| crystal | space group | functional | total magnetization [μB per formula unit] |
|---|---|---|---|
| Ru₃MnSi₂ | P4/mmm, tetragonal | r2SCAN meta-GGA | 0.00 |
| Ta₃TiMnLi₄S₉ | R3m, rhombohedral | r²SCAN+rVV10 | 0.00 |